{"compound": "MgGeAs2", "space_group": "I-42d", "system": "Al on Ge's site, in the growth that favours it most", "method": "r2SCAN with HSE06 band edges", "formation energy in the +1 charge state with the Fermi level at the valence band maximum [eV]": 1.47, "formation energy in the 0 charge state with the Fermi level at the valence band maximum [eV]": 1.01, "formation energy in the -1 charge state with the Fermi level at the valence band maximum [eV]": 1.04}
{"compound": "hexagonal Sc-Ni-Al compound ScNi3Al2", "space_group": "P6/mmm", "method": "DFT (r2SCAN)", "shortest Ni–Al bond length [Å]": 2.38, "shortest Sc–Al bond length [Å]": 2.90}
{"compound": "SrMo2O5(SeO3)2", "space_group": "P-1", "method": "hybrid DFT (HSE06)", "theoretical minimum direct band gap [eV]": 3.76, "theoretical fundamental gap including spin–orbit effects [eV]": 3.68}
{"compound": "rhombohedral NaTmS2 (sodium thulium sulfide)", "space_group": "R-3m", "system": "evaluated at temperature T = 600 K", "method": "DFT (r2SCAN)", "frequency at which the normalised accumulated lattice thermal conductivity reaches 50% [cm-1]": 67, "frequency at which the normalised accumulated lattice thermal conductivity reaches 90% [cm-1]": 128}
{"compound": "AlN", "space_group": "P63mc", "system": "Br migration by the interstitial mechanism, wurtzite, charge +1", "method": "hybrid DFT (HSE06)", "remark": "In r2SCAN another form that isn't compact lies up to 0.2 eV below the one that the barrier counts from", "Em (3D) [eV]": 1.74}
{"compound": "La3Ag2", "space_group": "I4/mmm", "method": "DFT (r2SCAN)", "Bader partial charge averaged over La sites [e]": 0.93, "Bader partial charge averaged over Ag sites [e]": -1.39}
{"compound": "orthorhombic CaLa3Te4 (calcium lanthanum telluride)", "space_group": "Cmmm", "method": "r2SCAN+rVV10", "atomic volume [A^3/atom]": 33.2}
{"compound": "trigonal Pt3Pd3Ge2Si", "space_group": "P3", "system": "V_Pt^0, supercell size: 27 atoms, reference: pure elements", "method": "PET-OMat-S (machine-learned potential)", "formation energy E_f [eV]": 1.12}
{"compound": "rhombohedral Zn4Be3Se3Te4", "space_group": "R3m", "method": "DFT (PBEsol)", "mh* (harmonic average over directions) [m_e]": 0.311}
{"compound": "orthorhombic MgCdZn4Se6 (magnesium cadmium zinc selenide)", "space_group": "Pmm2", "method": "DFT (r2SCAN)", "lowest q = 0 optical phonon frequency ν_opt (minus sign if imaginary) [cm-1]": 36.39, "average κL at 300 K [W/m·K]": 7.558, "mean phonon thermal conductivity κph at 300 K, excluding phonon-isotope scattering [W/m·K]": 7.854}
{"compound": "hexagonal sodium orthoborate", "space_group": "P63/m", "method": "DFT (r2SCAN)", "bulk modulus B0 [GPa]": 55}
{"compound": "tetragonal Na2CoH5 (sodium cobalt hydride)", "space_group": "P4/mmm", "method": "DFT (r2SCAN)", "atomic volume [A^3/atom]": 10.2}